First-principles data

## P213 RuSi(100) on C2/m CuNbO3(110)
r2SCAN+rVV10 with HSE06 band edges results
valence band offset (film relative to the substrate): 1.39 eV
conduction band offset (film relative to the substrate): -0.15 eV

## tetragonal AlInAs2(112) [zincblende (110)]/tetragonal ZnGeAs2(110) heterointerface, fit 2
r2SCAN+rVV10 results
remark: not checked against measurements
valence band offset (film relative to the substrate): -0.21 eV
conduction band offset (film relative to the substrate): 0.33 eV

## P2/c ZnWO4(111) on I4/mmm CaO2(001)
r2SCAN+rVV10 with HSE06 band edges results
valence band offset (film relative to the substrate): -2.48 eV
conduction band offset (film relative to the substrate): -3.24 eV

## Fm-3m CaS(100) on P63/mmc InSe(0001)
r2SCAN+rVV10 with HSE06 band edges results
valence band offset (film relative to the substrate): 0.0652 eV
conduction band offset (film relative to the substrate): 2.34 eV

## tetragonal AgGaSe2(101)/tetragonal CdGeAs2(101) heterointerface, fit 2
r2SCAN+rVV10 with HSE06 band edges results
remark: this method missed its lab check
valence band offset (film relative to the substrate): -1.04 eV
conduction band offset (film relative to the substrate): -0.10 eV

## I-42d MgGeP2(110) on F-43m SiGe(110)
HSE06 results
remark: not checked against measurements
valence band offset (film relative to the substrate): -1.17 eV
conduction band offset (film relative to the substrate): -0.12 eV

## orthorhombic Zn2SnO4(010) [spinel (110)]/tetragonal AlInAs2(112) [zincblende (110)] heterointerface
r2SCAN+rVV10 with HSE06 band edges results
valence band offset (film relative to the substrate): -2.09 eV
conduction band offset (film relative to the substrate): -0.67 eV

## rhombohedral YOF(0001)/SiO2(101) [P4_12_12] heterointerface
r2SCAN+rVV10 with HSE06 band edges results
valence band offset (film relative to the substrate): 1.08 eV
conduction band offset (film relative to the substrate): 0.19 eV